Simulation summary

According to DFT-r2SCAN, τ-Co23B6 has a total spin moment of 34.58 μB/formula unit.

According to DFT-r2SCAN, Tl4TiO4 in P2_1/m, #11 has a total spin moment of 0.00 μB/formula unit.

At the DFT-r2SCAN level, LiSc2O3 in C2/m, #12 shows a total magnetic moment of 0.00 μB per formula unit.

According to DFT-r2SCAN, MoFe3Al8 in P4/mmm, #123 has a net moment of 0.00 μB/formula unit.

According to PBEsol+U, orthorhombic YCrO3 (remark: not the ground state) has a magnetic moment of 3.0 μB per formula unit.

At the DFT-HSE06 level, MnCu in P4/mmm shows a total spin moment of 0.00 μB/formula unit.

At the DFT-HSE06 level, YAlN2 in Pmc21 shows a total spin moment per formula unit of 0.00 μB.

At the DFT-r2SCAN level, Sc6Ir2B in C2/m, #12 shows a net magnetic moment of 0.00 μB per formula unit.

At the DFT-PBEsol level, MnVAs2Br2 in Pm, #6 (remark: another spin order may be lower) shows a magnetic moment of 3.96 μB/formula unit.

According to HSEsol, K2Li2TiSe4 in I-42m, #121 has a magnetic moment of 0.00 μB/formula unit.

According to DFT-PBEsol, NbCrCSi in P4/mmm (remark: another spin order may be lower) has a net magnetic moment of 1.64 μB/formula unit.

At the DFT-r2SCAN level, NbSbO5 in Cc, #9 shows a net magnetic moment of 0.00 μB per formula unit.

According to TPSS, TaCo2Al in Fm-3m, #225 has a net magnetic moment of 2.00 μB/formula unit.

According to DFT-PBEsol, FeSiAl in I4mm, #107 (remark: other calculations of this phase find no net moment) has a total magnetic moment per formula unit of 0.91 μB.

At the DFT-PBEsol level, GaNb4S8 in F-43m, #216 shows a total magnetic moment per formula unit of 0.00 μB.

According to DFT-r2SCAN, HgCdTi2O6 in Pmn2_1, #31 has a magnetic moment of 0.00 μB/formula unit.